r2SCAN meta-GGA gives monoclinic ReRb3O5 (P2_1/c, No. 14) a calculated least direct gap of 3.19 eV.
HSE06 hybrid DFT gives trigonal ZnCdSr2O2Se2 (P3m1, No. 156) a calculated least direct gap of 2.61 eV, a calculated band gap with spin-orbit coupling of 2.47 eV and a calculated least direct gap with spin-orbit coupling of 2.47 eV.
HSE06 hybrid DFT predicts that tetragonal TiAlLaSrO6 (P4mm, No. 99) has a calculated least direct gap of 3.57 eV and a calculated band gap with spin-orbit coupling of 3.23 eV.
HSE06 hybrid DFT gives La3Au3Bi4 (I-43d) a calculated least direct gap of 0.80 eV, a calculated band gap with spin-orbit coupling of 0.52 eV and a calculated least direct gap with spin-orbit coupling of 0.60 eV.
HSE06 hybrid DFT gives hexagonal Al5C3N (P6_3mc, No. 186) a calculated least direct gap of 2.45 eV.
r2SCAN meta-GGA predicts that hexagonal Ga3CoTb8 (P6_3mc, No. 186) (remark: 4f levels left out) has a calculated least direct gap of 0.08 eV.
revPBE+D3 gives orthorhombic zinc silicon nitride a calculated least direct gap of 3.70 eV.
r²SCAN0 gives tetragonal lanthanum oxide chloride (P4/nmm, No. 129) (on the r2SCAN structure) a calculated least direct gap of 6.75 eV.
HSE06 hybrid DFT gives Na2Li2PaS4 (C2/m) a calculated least direct gap of 2.24 eV.
HSE06 hybrid DFT predicts that In2S3 (R-3m) has a calculated least direct gap of 1.86 eV. As measured, In2S3 (β, I41/amd) has a smallest direct gap of 2.03 eV (300 K, optical).
HSE06 hybrid DFT predicts that hexagonal plutonium(III) fluoride (PuF3) (P6_3/mmc, No. 194) has a calculated least direct gap of 3.74 eV.
HSE06 hybrid DFT predicts that LaGaSe2 (P21/m) has a calculated least direct gap of 1.27 eV and a calculated band gap with spin-orbit coupling of 0.39 eV.
HSE06 hybrid DFT gives monoclinic NiHg4F10 (C2/m, No. 12) a calculated least direct gap of 2.26 eV and a calculated band gap with spin-orbit coupling of 2.26 eV.
GW (G0W0@r²SCAN) predicts that HfZr3O8 (I-42m) has a calculated least direct gap of 6.27 eV, a quasiparticle weight at valence top of 0.77, a quasiparticle weight at conduction bottom of 0.82, a calculated band gap with spin-orbit coupling of 6.23 eV and a calculated least direct gap with spin-orbit coupling of 6.27 eV.
HSE06 hybrid DFT gives trigonal V3Si2O9H4 (P31m, No. 157) a calculated least direct gap of 2.05 eV.